DFT results

| Compound | Symmetry | Method | Vibrational entropy S_vib at T = 50 K [J/(mol K)] | Vibrational entropy S_vib at T = 100 K [J/(mol K)] | Vibrational entropy S_vib at T = 200 K [J/(mol K)] | Vibrational entropy S_vib at T = 298 K [J/(mol K)] | Vibrational entropy S_vib at T = 600 K [J/(mol K)] | Vibrational entropy S_vib at T = 1000 K [J/(mol K)] | lab value |
|---|---|---|---|---|---|---|---|---|---|
| monoclinic BaAl2Si2O8 (barium aluminosilicate) | No. 15 | r2SCAN | 20 | 62 | 148 | 222 | 396 | 547 | BaAl2Si2O8 (phase not stated): standard entropy = 236.8 J/(mol K) (298 K) |
| tetragonal VAlAsO6 | No. 102 | r2SCAN+U | 1.8 | 13.5 | 60.3 | 110.7 | 235.8 | 342.0 | - |
| Ga3AlN4 | Cm | r2SCAN | 3.2 | 21.6 | 68.8 | 115.2 | 227.2 | 321.6 | - |
| CdZnO2 | P3m1 | r2SCAN | 13.2 | 35.6 | 74.0 | 104.4 | 167.2 | 216.8 | - |
| rhombohedral Mn2(SO4)3 (manganese(III) sulfate) | No. 148 | r2SCAN+U | 20 | 73 | 184 | 280 | 503 | 699 | - |
| orthorhombic GaCoCuO4 | No. 74 | r2SCAN+U | 4.2 | 22.4 | 72.8 | 120.4 | 225.4 | 310.8 | - |
| NASICON-type cesium zirconium phosphate (CsZr2(PO4)3) | - | r2SCAN | 32 | 99 | 229 | 337 | 580 | 788 | - |
| hexagonal ThK2F6 | No. 189 | r2SCAN | 24.3 | 79.2 | 182.7 | 259.2 | 407.7 | 520.2 | - |